Compound; Symmetry; Theory; Result
Ba₂ZrSnO₆; No. 123; PBEsol; cell volume V (10 atoms) 143.3 Å³
BaSiP₂; No. 122; r2SCAN+rVV10; "conventional cell volume 389.6 Å³; number of atoms in the cell 16"
BaSr; No. 187; BLYP; "unit cell volume 109.5 Å³; number of formula units Z 1"
Ni₅Pt₂; No. 12; r2SCAN; cell volume (14 atoms) 168.8 Å³
Co₂FeGa; No. 123; PBEsol; unit-cell volume (4 atoms) 44.91 Å³
ReAlSi; No. 129; r2SCAN+rVV10; "conventional cell volume 80.64 Å³; number of atoms in the cell 6; volume per atom 13.44 Å³"
UCo₄Sn; No. 216; HSE06; "unit-cell volume 321.7 Å³; number of formula units Z 4"
NbWSiC₃; No. 156; r2SCAN; "unit cell volume 74.44 Å³; number of formula units Z 1"